First-principles data

r2SCAN predicts that Ti₆W₅Al (Immm, No. 71) (uniaxial strain ∥ [100]: +3%, transverse dimensions constant) has an average nearest-neighbor distance of 2.677 Å, a minimum first-shell coordination distance d_min of Al of 2.824 Å and a maximum distance from Al to its first-shell neighbors of 3.236 Å.
PBEsol predicts that ScAlO3 (P21/m) (+3% biaxial strain in the (100) plane) has an E_strained − E_unstrained of 15.48 meV/atom and an average in-plane stress (tensile positive) of 6.900 GPa.
r2SCAN predicts that Ta2Ru3 (I4/mmm) has an Im ε_inter at ħω = 3 eV of 27 and an Im ε_inter at ħω = 5 eV of 15.
PET-OMat-S+D3(BJ) (machine-learned potential) predicts that Li2CdGeSe2Te2 (Fmm2) (+2% biaxial strain in the (010) plane, other dimensions held) (remark: without LO-TO splitting) has a maximum zone-center phonon frequency (no LO-TO splitting) of 376 cm^-1.
r2SCAN+rVV10 predicts that YZrTe₄ (P2/m, No. 10) has a C46 of -3.5 GPa.
r2SCAN+rVV10 gives CsHoS₂ (R3̄m, No. 166) a splitting of the top two valence bands of 0.00 eV.
r2SCAN + spin-orbit coupling predicts that valence-band holes in Cu₂HgSnTeSe₃ (Cm, No. 8) (remark: The undoped crystal's own electrons and holes change the coefficient by 10 μV/K or more up to 10²⁰ per cm³ at 300 K, up to 10²⁰ at 600 K and up to 10²⁰ at 900 K, and the second set's often at heavier doping and lower temperature too. Those values, of which some even have their sign reversed, hang on the overlap, and on giving electrons and holes the same relaxation time. r2SCAN can close a real gap) has a Seebeck coefficient at 300 K and a carrier concentration of 1e+18 cm⁻³ of -20 uV/K, a Seebeck coefficient at 300 K and a carrier concentration of 1e+19 cm⁻³ of 6 uV/K, a Seebeck coefficient at 300 K and a carrier concentration of 1e+20 cm⁻³ of 95 uV/K and a Seebeck coefficient at 300 K and a carrier concentration of 1e+21 cm⁻³ of 54 uV/K.
r2SCAN + spin-orbit coupling predicts that V₂Ir₃Pt₃ (Pm, No. 6) has a magnetic anisotropy constant K of 0.61 MJ/m³, a magnetic anisotropy energy (MAE) of 0.22 meV per magnetic atom and a magnetization due to electron spin of 0.06 T.